DFT results

HSE06 with spin–orbit coupling run on MgCdO2 (space group Cm), holes finished: S (600 K, doping 1e+18 cm⁻³) = 745 uV/K, S (600 K, doping 1e+19 cm⁻³) = 547 uV/K, S (600 K, doping 1e+20 cm⁻³) = 349 uV/K, S (600 K, doping 1e+21 cm⁻³) = 151 uV/K
r2SCAN run on CdCu₂SiSeS₃ (space group Cm, no. 8) finished: K0 = 78 GPa
r2SCAN+U run on Bi7Cu16CrO32 (space group C2) finished: theoretical density = 7.93 g/cm^3, ΔE vs. competing phases = 67 meV/atom
r2SCAN+rVV10 run on Rb₂CsSbSe₄ (space group I-4, no. 82) finished: E above hull = 106 meV/atom, cohesive energy Ec = 2.95 eV atom⁻¹, theoretical density = 3.68 g/cm^3, E_form (SOC) = -0.942 eV atom⁻¹
r2SCAN run on ZrHf₂N₄ (space group Cmcm, no. 63) finished: elastic shear modulus = 139 GPa, modulus of elasticity = 351 GPa
r2SCAN run on Zr4PdGa (space group I422) finished: C11 = 169 GPa, C12 = 98.2 GPa, C13 = 100 GPa, C33 = 145 GPa, C44 = 34.8 GPa, C66 = 1.7 GPa
LDA run on Ti₂MgB₆ (space group P6/mmm, no. 191) finished: heat of formation = -0.8 eV atom⁻¹
r2SCAN+rVV10 run on Ni₃GeS₄ (space group Pmm2, no. 25) finished: D(E) averaged from about 0.2 eV below to about 0.2 eV above EF = 0.720 states/eV per atom
r2SCAN with spin–orbit coupling run on Ir₄LaB₄ (space group P4₂/n, no. 86), mobile holes (h⁺) (remark: The undoped crystal's own electrons and holes change the coefficient by 10 μV/K or more up to 10²¹ per cm³ at 300 K, up to 10²¹ at 600 K and up to 10²¹ at 900 K, and the second set's often at heavier doping and lower temperature too. Those values, of which some even have their sign reversed, hang on the overlap, and on giving electrons and holes the same relaxation time. r2SCAN can close a real gap. HSE06 gives these bands no gap) finished: S (300 K, doping 1e+18 cm⁻³) = 4 uV/K, S (300 K, doping 1e+19 cm⁻³) = 4 uV/K, S (300 K, doping 1e+20 cm⁻³) = 4 uV/K, S (300 K, doping 1e+21 cm⁻³) = -2 uV/K
HSE12 run on Pd₈Mn (space group I4/mmm, no. 139), biaxially strained by -1% in the (110) plane finished: net spin moment = 0.8 μ_B/atom
r2SCAN+rVV10 run on Zn₃PBr₂F (space group Pm, no. 6) finished: electric field gradient Vzz at P = 1.27 ×10²¹ V/m², EFG asymmetry (P) = 0.98, electric field gradient Vzz at F = 10.7 ×10²¹ V/m², EFG asymmetry (F) = 0.33
LDA run on C₇Si (space group P-4m2, no. 115) (remark: doubtful: it includes the strain energy of another functional's geometry) finished: heat of formation = 0.3 eV atom⁻¹